Simulation summary

YNi3Zn2 in P6/mmm by HISS => unit cell volume (6 atoms) 87.22 Å³
Mg$_{2}$La$_{2}$Sb$_{2}$C in I4/mmm, #139 by LDA => unit cell volume 332.4 Å³, number of formula units Z 2, volume per atom 23.74 Å³
Zr$_{3}$InN in P$\bar{1}$, #2 by r2SCAN => unit cell volume (10 atoms) 186.3 Å³, volume per atom 18.63 Å³
TaWN$_{2}$ in Pmm2, #25 by WC => unit cell volume 41.75 Å³, number of atoms in the cell 4
Pt4Ni in I4/mmm by PBEsol => unit cell volume 141.2 Å³, number of formula units Z 2
TaAlN in P4/nmm, #129 by r²SCAN-L => unit cell volume (6 atoms) 79.10 Å³, volume per atom 13.18 Å³
defect chalcopyrite CdIn2Te4 in I-4 by LDA => unit cell volume 459.9 Å³, number of atoms in the cell 14
Pd2PtAuZn in Cmcm by HSE12s => unit cell volume 302.5 Å³, number of formula units Z 4
Ca$_{2}$NF in P$\bar{3}$m1, #164 by LDA => unit cell volume 58.47 Å³, number of atoms in the cell 4, volume per atom 14.62 Å³
AuBi3 in Pm-3m by SevenNet-0 (machine-learned potential) => unit cell volume (Z = 1) 113.1 Å³
ZrTiMo$_{2}$Si$_{2}$ in Pmn2$_{1}$, #31 by PBEsol => unit cell volume 188.5 Å³, number of formula units Z 2, volume per atom 15.71 Å³
AgCuAl$_{2}$S$_{4}$ in I$\bar{4}$2m, #121 by AM05+U => unit cell volume 310.9 Å³, number of formula units Z 2
wurtzite LiF in P63mc by r2SCAN => unit cell volume 39.36 Å³, number of formula units Z 2, volume per atom 9.840 Å³
alpha-Y$_{2}$Si$_{2}$O$_{7}$ in P$\bar{1}$, #2 by PBEsol => unit cell volume 520.8 Å³, number of formula units Z 4
C$_{2}$Si$_{3}$ in R3m, #160 by PBE => unit cell volume (hexagonal axes) 354.5 Å³, number of formula units Z 6
KNaLiVSe4 in I-4 by PBEsol => unit cell volume 425.5 Å³, number of atoms in the cell 16
ScLuAl$_{2}$O$_{6}$ in I$\bar{4}$2m, #121 by PBE => unit cell volume (Z = 2) 195.8 Å³, volume per atom 9.789 Å³
Ti$_{2}$Fe$_{3}$Al in P4/mmm, #123 by WC => unit cell volume (Z = 1) 73.24 Å³
MgHfZnCd in I4/mmm, #139 by PBEsol => unit cell volume (32 atoms) 598.6 Å³
rock-salt LiCl by LDA => unit cell volume (Z = 4) 122.3 Å³
TaNi3 in Pmmn by PBE => unit cell volume 98.96 Å³, number of formula units Z 2
HfZr$_{2}$BC in C2/c, #15 by optB88-vdW => unit cell volume (Z = 4) 324.8 Å³, volume per atom 16.24 Å³
Ca$_{2}$Cu in Pnma, #62 by rev-vdW-DF2 => unit cell volume 353.0 Å³, number of formula units Z 4
FeIrO$_{4}$ in I4$_{1}$md, #109 by r2SCAN => unit cell volume (24 atoms) 247.4 Å³
Ga$_{2}$BSb$_{3}$ in P3m1, #156 by PET-OMAD-S (machine-learned potential) => unit cell volume (Z = 1) 148.1 Å³
Ga$_{4}$SbP$_{3}$ in Amm2, #38 by r²SCAN+rVV10 => unit cell volume 352.8 Å³, number of formula units Z 2, volume per atom 22.05 Å³
WSi$_{2}$C$_{3}$ in Imm2, #44 by SevenNet-0 (machine-learned potential) => unit cell volume (12 atoms) 131.9 Å³, volume per atom 10.99 Å³
C$_{18}$H$_{18}$O$_{6}$Zn in C2, #5 by r²SCAN+rVV10 => unit cell volume (86 atoms) 786.0 Å³
ordered Ga$_{0.75}$Al$_{0.25}$N in Pm, #6 by LDA => unit cell volume 87.04 Å³, number of atoms in the cell 8
KTlMnSnI6 in R3 by PBEsol => unit cell volume (hexagonal axes, Z = 3) 1171 Å³
YLaAl2Si2 in P-3m1 by WC => unit cell volume 126.0 Å³, number of formula units Z 1
CdSnPAs in I2$_{1}$2$_{1}$2$_{1}$, #24 by PET-MAD-S 1.6 (machine-learned potential) => unit cell volume 430.2 Å³, number of atoms in the cell 16